{"formula": "BaMg12", "sg": "I4/mmm", "xc": "DFT (PBEsol)", "⟨γ⟩_Wulff [J/m²]": 0.74, "percentage area of the main crystallographic form in the equilibrium habit [%]": 20, "particle flatness (Wulff model)": 1.08, "elongation of the equilibrium crystal shape": 1, "sphericity Ψ of the equilibrium particle shape": 0.97, "energy of formation of a 5 nm nanocrystal [eV/atom]": 0.098}
{"formula": "K2Ba2Te3", "sg": "I213", "xc": "r2SCAN+rVV10", "⟨γ⟩_Wulff [J/m²]": 0.48, "particle flatness (Wulff model)": 1, "elongation of the equilibrium crystal shape": 1, "sphericity Ψ of the equilibrium particle shape": 0.98, "energy of formation of a 5 nm nanocrystal [eV/atom]": -1.542}